{"compound": "Y₂CoRhZn", "space_group": "No. 44", "method": "r²SCAN", "elastic constant (C44) [GPa]": 23.7, "elastic constant (C55) [GPa]": 39.4, "elastic constant (C66) [GPa]": 33.2}
{"compound": "ZnRhF₆", "space_group": "No. 148", "method": "r²SCAN", "elastic constant (C11) [GPa]": 60.7, "elastic constant (C12) [GPa]": 9.3, "elastic constant (C13) [GPa]": 35.9, "elastic constant (C33) [GPa]": 96.6, "elastic constant (C44) [GPa]": 40.0, "elastic constant (C14) [GPa]": -16.2}
{"compound": "V₆Zn", "space_group": "No. 148", "method": "r²SCAN", "elastic constant (C11) [GPa]": 225, "elastic constant (C12) [GPa]": 85.6, "elastic constant (C13) [GPa]": 104, "elastic constant (C33) [GPa]": 213, "elastic constant (C44) [GPa]": 47.8, "elastic constant (C14) [GPa]": 2.7}
{"compound": "NbCo2Rh", "space_group": "P4/mmm", "method": "r²SCAN", "elastic constant (C11) [GPa]": 339, "elastic constant (C12) [GPa]": 207, "elastic constant (C13) [GPa]": 168, "elastic constant (C33) [GPa]": 223, "elastic constant (C44) [GPa]": 162, "elastic constant (C66) [GPa]": 132}
{"compound": "Sc2Pt9Zn", "space_group": "P4/mmm", "method": "r²SCAN", "elastic constant (C11) [GPa]": 313, "elastic constant (C12) [GPa]": 175, "elastic constant (C13) [GPa]": 181, "elastic constant (C33) [GPa]": 311, "elastic constant (C44) [GPa]": 113, "elastic constant (C66) [GPa]": 108}
{"compound": "NbS₂Br₂", "space_group": "No. 2", "method": "r2SCAN+rVV10", "elastic constant (C44) [GPa]": 6.3, "elastic constant (C55) [GPa]": 6.7, "elastic constant (C66) [GPa]": 27.6, "elastic constant (C14) [GPa]": -0.5, "elastic constant (C15) [GPa]": 1.4, "elastic constant (C16) [GPa]": -4.5}
{"compound": "La8CuSi2", "space_group": "C2/m", "method": "r²SCAN", "elastic constant (C46) [GPa]": 0.8}
{"compound": "K₃GeTe₃", "space_group": "No. 15", "method": "r2SCAN+rVV10", "elastic constant (C11) [GPa]": 32.2, "elastic constant (C12) [GPa]": 7.5, "elastic constant (C13) [GPa]": 10.7, "elastic constant (C22) [GPa]": 19.8, "elastic constant (C23) [GPa]": 3.1, "elastic constant (C33) [GPa]": 30.3}
{"compound": "Sc4SiAsTe2", "space_group": "P2/m", "method": "r²SCAN", "elastic constant (C46) [GPa]": 14.9}
{"compound": "Cs₂NaCo(CN)₆", "space_group": "No. 14", "method": "r²SCAN", "elastic constant (C44) [GPa]": 7.3, "elastic constant (C55) [GPa]": 6.0, "elastic constant (C66) [GPa]": 13.0, "elastic constant (C15) [GPa]": -0.3, "elastic constant (C25) [GPa]": -0.1, "elastic constant (C35) [GPa]": 0.2}
{"compound": "Y₂NiIr", "space_group": "No. 38", "method": "r²SCAN", "elastic constant (C44) [GPa]": 41.6, "elastic constant (C55) [GPa]": 46.5, "elastic constant (C66) [GPa]": 41.8}
{"compound": "C₁₂H₁₈NiO₄", "space_group": "No. 2", "method": "r2SCAN+rVV10", "elastic constant (C45) [GPa]": 4.3, "elastic constant (C46) [GPa]": 4.5, "elastic constant (C56) [GPa]": 1.2}